First-principles data

La2PdAu3Ge4 in P-4m2, #115 was studied in r2SCAN, where its n(Au 5d) per atom summed over filled states equals 9.5, its DOS-weighted average of E − EF over occupied Au 5d states equals -5.49 eV, its n(Ge 4s) per atom summed over filled states equals 1.5, its DOS-weighted average of E − EF over occupied Ge 4s states equals -8.71 eV, its n(Ge 4p) per atom summed over filled states equals 2.9 and its DOS-weighted average of E − EF over occupied Ge 4p states equals -3.41 eV.
Within r2SCAN, Ba2ScPt4Sn3 in P-4m2, #115 is found to have a n(Ba 5p) per atom summed over filled states of 6.0, a DOS-weighted average of E − EF over occupied Ba 5p states of -13.44 eV, a n(Sc 3d) per atom summed over filled states of 1.7, a DOS-weighted average of E − EF over occupied Sc 3d states of -2.40 eV, a n(Pt 5d) per atom summed over filled states of 9.2 and a DOS-weighted average of E − EF over occupied Pt 5d states of -3.30 eV.